Computed values

[HSE06+SOC] orthorhombic Na2BO2(OH) (Pnma), mobile electrons: S (300 K, doping 1e+18 cm⁻³) = -410 μV K⁻¹, S (300 K, doping 1e+19 cm⁻³) = -219 μV K⁻¹, S (300 K, doping 1e+20 cm⁻³) = -71 μV K⁻¹
[r2SCAN+SOC] monoclinic Al4TiO8 (C2/m), mobile electrons: S (300 K, doping 1e+18 cm⁻³) = -703 μV K⁻¹, S (300 K, doping 1e+19 cm⁻³) = -505 μV K⁻¹, S (300 K, doping 1e+20 cm⁻³) = -306 μV K⁻¹, S (300 K, doping 1e+21 cm⁻³) = -99 μV K⁻¹